- ordered PtGe0.5Si0.5 (space group #31): DFT (r2SCAN) cell volume (8 atoms) 125.9 Å³, volume per atom 15.74 Å³
- TaMoC2 (space group #123): PW91 cell volume 43.32 Å³, number of formula units Z 1
- Ti2WO6 (space group #162): r2SCAN+U+rVV10 cell volume 95.40 Å³, number of formula units Z 1, volume per atom 10.60 Å³
- CoNiGeSi (space group #4): PET-MAD-S 1.6 (machine-learned potential) cell volume 92.13 Å³, number of atoms in the cell 8, volume per atom 11.52 Å³